DFT results

Crystal; Space group; Theory; Calculated Eg [eV]
La6ZnAl3; P2_1/m; r²SCAN; 0.00